Compound  Symmetry  System  Functional  Remark  Result
HfNbSi2  R-3m, #166  -  r2SCAN  -  formation energy -0.42 eV/atom
AcTh2Pt3Sn3  P63/mcm, #193  -  r2SCAN  -  crystallographic density D_x 11.88 g/cm^3; decomposition energy (negative if stable) 151 meV per atom; cohesion energy 5.69 eV/atom; electronic density of states at the Fermi level N(E_F) 0.79 per eV per atom
P-Ti3AlC  -  -  PBEsol  -  formation energy -0.65 eV/atom
Hf2N2S  P-3m1  at 6 GPa  PBEsol  -  calculated E_gap 0.79 eV
Li2Mn3O(BO3)2  Cc, #9  -  PBEsol+DMFT at 600 K, paramagnetic  -  largest equal-time local moment along one axis in DMFT 4.85 μ_B; E_g (DMFT, paramagnetic) 4.2 eV
trisodium vanadate  P21, #4  -  r2SCAN  -  V/N 13.7 Å³/atom
CaCu5-type ThNi5  -  -0.75% biaxial strain in the (0001) plane  MACE-MPA-0 (machine-learned potential)  -  strain energy per atom 1.414 meV per atom; average in-plane stress (σ_xx + σ_yy)/2 (tensile > 0) -2.171 GPa
AgPbF7  P-1, #2  -  HSE06  -  formation energy -1.45 eV/atom
Sr6Sn2Ge  P-62m, #189  -  HSE06  -  calculated E_gap 0.00 eV
YSbF6  Pm, #6  -  HSE06  -  calculated smallest direct gap 5.75 eV; calculated E_g (with SOC) 5.33 eV
Ca2CrWO6  C2/m, #12  -  r2SCAN  -  crystallographic density D_x 6.04 g/cm^3; decomposition energy (negative if stable) 44 meV per atom; cohesion energy 6.05 eV/atom; electronic density of states at the Fermi level N(E_F) 0.22 per eV per atom
CaAl2Si2-type BaCd2As2  -  -  PBEsol  -  compression modulus 52 GPa
ordered In0.5Ga0.5AlO3  R3, #146  at 2.5 GPa  PBEsol  -  ε(0) 12.2
AlRuO4  C2/m, #12  -  r2SCAN  -  largest local moment 1.18 μ_B; saturation magnetisation μ_0M_s 0.00 T; E(lowest non-FM order) − E(FM) -39 meV per magnetic atom
LuRh2In  Fm-3m, #225  -  r²SCAN+rVV10  -  planar-surface α_s 44 %; plasmonic quality factor −ε_1/ε_2 at 633 nm 0.46; power reflection coefficient at 633 nm 56 %; visible light transmission (VLT) at 10 nm film thickness 38 %; reflectance difference between polarizations at 633 nm 0 points; ⟨ε_2^inter⟩ (λ = 800–2500 nm) 39.6
CaMnSi2  Cmcm, #63  -  r2SCAN  -  V/N 18.4 Å³/atom
Li2MgBr4  I-42m, #121  -  r²SCAN+rVV10  -  hydrostatic piezoelectric strain constant 0.0 pC/N; largest shear piezoelectric strain constant 21.7 pC/N; highest piezoelectric coupling k² for thickness-shear vibration 7.8 %
Rb2CuGaF6  Fm-3m, #225  -  the Bethe-Salpeter equation (on r²SCAN's bands)  -  S_1 exciton binding energy (BSE) 2.068 eV; splitting between the lowest singlet and the lowest bright exciton 1898 meV; singlet–triplet exchange splitting of the lowest exciton 406.0 meV
K2PtTe2  Immm  -  r²SCAN+rVV10  -  compression modulus 28 GPa
marcasite-type ruthenium diarsenide  Pnnm, #58  +1.5% uniaxial strain along [010]  SevenNet-l3i5 (machine-learned potential)  -  lowest optical phonon frequency at Γ (imaginary shown as negative) 85.99 cm⁻¹
PdTeI  P42/mmc, #131  -  r²SCAN+rVV10  -  formation energy -0.35 eV/atom
Sr2BiCoO6  P-1, #2  -  r2SCAN  -  V/N 13.2 Å³/atom
magnesium thiogallate  I-4, #82  -  HSE06  -  calculated smallest direct gap 3.97 eV
PO2  Cc, #9  -  HSE06  without LO-TO splitting  highest phonon wavenumber at q = 0 (without LO–TO splitting) 1328 cm⁻¹